DFT results

Ca(NH₂)₂ in P2₁/c
functional: DFT-r2SCAN
electron Frohlich coupling: 2.44
electron polaron binding: 141 meV
electron polaron mass: 0.76 m_e
hole Frohlich coupling: 4.92
hole polaron binding: 296 meV

SrLaAgTe₃ in Cmcm
functional: r²SCAN+rVV10 and r²SCAN
electron Frohlich coupling: 1.81
electron polaron binding: 32 meV
electron polaron mass: 1.2 m_e
hole Frohlich coupling: 1.47
hole polaron binding: 26 meV
hole polaron mass: 0.78 m_e

BaMg2Al2N4 in Cm
functional: DFT-r2SCAN
electron Frohlich coupling: 1.82
electron polaron binding: 116 meV
electron polaron mass: 1.1 m_e
hole Frohlich coupling: 2.30
hole polaron binding: 146 meV
hole polaron mass: 2.2 m_e

Ba3CaPdO6 in R-3c
functional: DFT-r2SCAN
electron Frohlich coupling: 4.89
electron polaron binding: 246 meV
hole Frohlich coupling: 3.71
hole polaron binding: 183 meV
hole polaron mass: 5.3 m_e

MgH4C4O6 in I222
functional: DFT-r2SCAN
electron Frohlich coupling: 4.43
electron polaron binding: 302 meV
electron polaron mass: 9.8 m_e
hole Frohlich coupling: 4.74
hole polaron binding: 323 meV
hole polaron mass: 12 m_e

Ca2Mg5Si8O22F2 in C2/m
functional: DFT-r2SCAN
electron Frohlich coupling: 2.21
electron polaron binding: 176 meV
electron polaron mass: 0.74 m_e
hole Frohlich coupling: 7.44
mean longitudinal polar phonon: 77 meV

Ga₃O₃(AsO₄) in R3m
functional: DFT-r2SCAN
electron Frohlich coupling: 1.49
electron polaron binding: 101 meV
electron polaron mass: 0.40 m_e
hole Frohlich coupling: 6.15
mean longitudinal polar phonon: 67 meV

Er2O2S in P-3m1
functional: DFT-r2SCAN
electron Frohlich coupling: 1.67
electron polaron binding: 99 meV
electron polaron mass: 0.90 m_e
hole Frohlich coupling: 2.34
hole polaron binding: 141 meV

C₁₂H₆Li₂O₄ in P2₁/c
functional: r²SCAN+rVV10 and r²SCAN
electron Frohlich coupling: 2.48
electron polaron binding: 176 meV
hole Frohlich coupling: 2.93
hole polaron binding: 213 meV

C₄H₇N₈NaO₃ in P1̄
functional: r²SCAN+rVV10 and r²SCAN
electron Frohlich coupling: 6.05
hole Frohlich coupling: 8.03
mean longitudinal polar phonon: 50 meV

Bi₂OS₂ in Cmc2₁
functional: DFT-r2SCAN
electron Frohlich coupling: 1.15
electron polaron binding: 40 meV
electron polaron mass: 0.52 m_e
hole Frohlich coupling: 1.36
hole polaron binding: 48 meV
hole polaron mass: 0.82 m_e

paraelectric BaAl₂O₄
functional: DFT-r2SCAN
electron Frohlich coupling: 3.69
electron polaron binding: 156 meV
electron polaron mass: 1.1 m_e
mean longitudinal polar phonon: 40 meV

Zn2SnGeN4 in Pmn21
functional: DFT-r2SCAN
electron Frohlich coupling: 0.341
electron polaron binding: 27 meV
electron polaron mass: 0.15 m_e
hole Frohlich coupling: 0.969
hole polaron binding: 77 meV

Sr₂(CN₂)Cl₂ in C2/m
functional: DFT-r2SCAN
electron Frohlich coupling: 2.71
electron polaron binding: 104 meV
electron polaron mass: 0.86 m_e
hole Frohlich coupling: 7.93
mean longitudinal polar phonon: 37 meV

SrAl₄S₇ in Pmn2₁
functional: DFT-r2SCAN
electron Frohlich coupling: 2.81
electron polaron binding: 75 meV
electron polaron mass: 1.3 m_e
mean longitudinal polar phonon: 25 meV

Suzuki-type Li₆MgBr₈ in Fm3̄m
functional: DFT-r2SCAN
electron Frohlich coupling: 2.54
electron polaron binding: 104 meV
electron polaron mass: 0.58 m_e
hole Frohlich coupling: 6.81
mean longitudinal polar phonon: 39 meV

Cd2B2O5 in P-1
functional: DFT-r2SCAN
electron Frohlich coupling: 2.30
electron polaron binding: 122 meV
electron polaron mass: 0.69 m_e
hole Frohlich coupling: 7.50
mean longitudinal polar phonon: 51 meV

alpha-KHF₂ in I4/mcm
functional: DFT-r2SCAN
electron Frohlich coupling: 4.43
electron polaron binding: 319 meV
electron polaron mass: 1.7 m_e
hole Frohlich coupling: 15.0
mean longitudinal polar phonon: 67 meV

SrZnOS in P6₃mc
functional: DFT-r2SCAN
electron Frohlich coupling: 1.22
electron polaron binding: 55 meV
electron polaron mass: 0.34 m_e
hole Frohlich coupling: 2.46
hole polaron binding: 114 meV
hole polaron mass: 2.3 m_e

K₂AuSb in Cmcm
functional: r²SCAN+rVV10 and r²SCAN
electron Frohlich coupling: 1.25
electron polaron binding: 17 meV
electron polaron mass: 0.42 m_e
hole Frohlich coupling: 2.17
hole polaron binding: 29 meV
hole polaron mass: 1.8 m_e

TaTeO₅ in P1
functional: DFT-r2SCAN
electron Frohlich coupling: 2.27
electron polaron binding: 167 meV
hole Frohlich coupling: 3.58
hole polaron binding: 269 meV

CuInW₂O₈ in C2/c
functional: DFT-r2SCAN
electron Frohlich coupling: 1.67
electron polaron binding: 100 meV
electron polaron mass: 2.5 m_e
hole Frohlich coupling: 2.12
hole polaron binding: 130 meV

Ba₂CaB₆O₁₂ in R3̄
functional: DFT-r2SCAN
electron Frohlich coupling: 3.05
electron polaron binding: 160 meV
electron polaron mass: 1.1 m_e
hole Frohlich coupling: 7.97
mean longitudinal polar phonon: 50 meV

MgAl₂Se₄ in I4̄
functional: r²SCAN+rVV10 and r²SCAN
electron Frohlich coupling: 0.705
electron polaron binding: 30 meV
mean longitudinal polar phonon: 42 meV